Simulation summary

SrMn$_4$O$_8$ in No. 12
functional: r2SCAN+U
cell volume (26 atoms): 362.4 Å³

half-Heusler ZrPdPb in No. 216
functional: HSE
unit cell volume (Z = 4): 264.1 Å³
volume per atom: 22.01 Å³

WMoS$_2$Se$_2$ in No. 6
functional: r2SCAN+D3(BJ)
unit cell volume: 230.3 Å³
number of formula units Z: 2
volume per atom: 19.19 Å³

Ag$_4$GaTa$_3$O$_{12}$ in No. 11
functional: r²SCAN
conventional cell volume (Z = 2): 464.8 Å³